Calculated properties

Q: What does rSCAN give for WPtGe (P6̄2m, hexagonal)?
A: The unit cell volume is 138.1 Å³ and the number of atoms in the cell is 9.

Q: What does DFT-PBEsol give for Ag2CdSiTe4 (I-42m)?
A: The unit cell volume (Z = 2) is 488.3 Å³.

Task: estimate the PET-MAD-S 1.6 (machine-learned potential) result for sodium dihydrogen phosphide (Imm2, orthorhombic).
Answer: volume of the unit cell 122.0 Å³, number of formula units Z 2 and volume per atom 15.26 Å³

Q: What does DFT-r2SCAN give for Ca₂NiCu₄Ga₃ (P4̄m2, tetragonal)?
A: The unit cell volume (10 atoms) is 167.7 Å³.

Task: estimate the PET-OMat-S (machine-learned potential) result for cadmium antimonide (Pbca, orthorhombic).
Answer: unit cell volume 483.5 Å³ and number of atoms in the cell 16

Q: What does DFT-r2SCAN give for NaSr₂(SO₄)(SeO₄)(OH) (P3₁21, trigonal)?
A: The unit-cell volume (45 atoms) is 606.1 Å³.

Task: estimate the DFT-PBEsol result for NaSnAs (P6₃mc, hexagonal).
Answer: volume of the conventional unit cell 161.3 Å³ and number of formula units Z 2

Q: What does r²SCAN+SOC give for TaTiMoP3 (R3)?
A: The unit cell volume (hexagonal axes) is 272.7 Å³ and the number of formula units Z is 3.

Q: What does DFT-PBE give for Ga₃Al₂P₅ (R3m, rhombohedral)?
A: The unit cell volume (hexagonal axes) is 625.7 Å³, the number of formula units Z is 3 and the volume per atom is 20.86 Å³.

Q: What does DFT (LDA) give for Mg7S6Se (Imm2)?
A: The unit cell volume (Z = 2) is 641.4 Å³.

Q: What does SevenNet-0 (machine-learned potential) give for Nb₃WO₈ (Cmmm, orthorhombic) (remark: doubtful: it relaxed to a cell whose proportions differ from the given one's by over 8%)?
A: The volume of the conventional unit cell (Z = 2) is 298.3 Å³ and the volume per atom is 12.43 Å³.

Task: estimate the r²SCAN+rVV10 result for CdPdTeO₆ (P3̄1c, trigonal).
Answer: conventional cell volume (Z = 2) 220.5 Å³ and volume per atom 12.25 Å³

Task: estimate the DFT (LDA) result for Na₃ClF₂ (P3̄m1, trigonal).
Answer: unit cell volume (Z = 1) 86.04 Å³

Q: What does DFT-r2SCAN give for Pd₄Au₃Sn₂ (C2/m, monoclinic)?
A: The unit cell volume (Z = 2) is 305.5 Å³.

Task: estimate the DFT-PBEsol result for BaOsO3 (Pm-3m).
Answer: cell volume V (Z = 1) 63.30 Å³ and volume per atom 12.66 Å³

Task: estimate the r²SCAN+U result for Ca₃MnAsF₅ (P4/nmm, tetragonal).
Answer: cell volume V 304.0 Å³ and number of atoms in the cell 20

Task: estimate the GFN1-xTB (tight binding) result for Ga₄NP₂As (Pmm2, orthorhombic).
Answer: cell volume (8 atoms) 161.4 Å³ and volume per atom 20.18 Å³

Task: estimate the SevenNet-l3i5 (machine-learned potential) result for La3Zn2Ge (P4/mmm).
Answer: conventional cell volume 159.5 Å³ and number of atoms in the cell 6

Task: estimate the revPBE result for Mg₂Hg₂Se₃Te (Cm, monoclinic).
Answer: unit cell volume (16 atoms) 511.4 Å³

Q: What does DFT-PBEsol give for TaTcIrIn (P4₂/mmc, tetragonal)?
A: The unit cell volume is 128.1 Å³, the number of atoms in the cell is 8 and the volume per atom is 16.01 Å³.

Q: What does PET-MAD-S 1.6 (machine-learned potential) give for Y₂PICl₂ (Pmmm, orthorhombic)?
A: The cell volume is 176.1 Å³ and the number of formula units Z is 1.

Q: What does r²SCAN+rVV10 give for Bi₂Hf₅N₄ (P3̄m1, trigonal)?
A: The unit-cell volume (Z = 1) is 172.5 Å³.

Q: What does r²SCAN+rVV10 give for KAc₂PaSe₆ (R3, rhombohedral)?
A: The unit cell volume (hexagonal axes) is 1029 Å³ and the number of atoms in the cell is 30.

Task: estimate the DFT-r2SCAN result for Zr₂PdAl₃ (P6₃/mmc, hexagonal).
Answer: unit cell volume (12 atoms) 207.3 Å³

Task: estimate the PET-OMAD-S (machine-learned potential) result for MgAg2GeTe4 (Fmm2).
Answer: volume of the unit cell (32 atoms) 1000 Å³ and volume per atom 31.25 Å³

Q: What does DFT-PBEsol give for RbAlH₄ (I4̄m2, tetragonal)?
A: The unit cell volume is 197.6 Å³, the number of formula units Z is 2 and the volume per atom is 16.47 Å³.

Q: What does optPBE-vdW give for Mo₂RhNi (I4/mmm, tetragonal)?
A: The conventional cell volume is 113.1 Å³ and the number of atoms in the cell is 8.

Task: estimate the DFT (LDA) result for chalcopyrite AlGaN₂.
Answer: unit-cell volume 174.0 Å³, number of formula units Z 4 and volume per atom 10.88 Å³

Task: estimate the DFT-PBE result for OsFeNi₂B₄ (Pm, monoclinic).
Answer: cell volume 68.32 Å³, number of formula units Z 1 and volume per atom 8.540 Å³

Task: estimate the DFT-r2SCAN result for lutetium orthovanadate (P4/nbm, tetragonal).
Answer: cell volume (Z = 2) 134.2 Å³

Q: What does DFT-PBE give for ordered In₀.₅Sc₀.₅N (P4̄m2, tetragonal)?
A: The cell volume (4 atoms) is 61.37 Å³.

Q: What does DFT-PBEsol give for RhNiP (P6̄2m, hexagonal)?
A: The unit cell volume is 104.9 Å³ and the number of atoms in the cell is 9.